With the study of adsorption in HSE06 (starting from r2SCAN's structures), we obtain for a hexagonal Nb2VB6(10-13) slab in P6/mmm a DFT-HSE06 adsorption energy of atomic oxygen of -1.285 eV.
Calculations on the (0001) surface of Ta16CuGe4C8Se8 in P63/mmc with the study of adsorption in HSE06 (starting from r2SCAN's structures) yield a DFT-HSE06 adsorption energy of atomic oxygen of 2.95 eV.
With the study of adsorption in HSE06 (starting from r2SCAN's structures), we obtain for an orthorhombic CaTm2Se4(001) slab in Pnma a DFT-HSE06 adsorption energy of atomic oxygen of 0.89 eV, a DFT-HSE06 adsorption energy of atomic sulfur of 0.27 eV and a difference in adsorption energies (O minus S) at the HSE06 level of 0.62 eV.
With the study of adsorption in HSE06 (starting from r2SCAN's structures), we obtain for a tetragonal Nb4MoC4(001) slab in I4/m a DFT-HSE06 adsorption energy of atomic oxygen of -0.77 eV, an adsorption energy E_ads of OH calculated with the HSE06 hybrid functional of -0.88 eV and a HSE06 adsorption energy of O relative to that of OH of 0.11 eV.